Simulation summary

monoclinic Y2Ag2Te3S in #8 by rSCAN => unit-cell volume (16 atoms) 442.7 Å³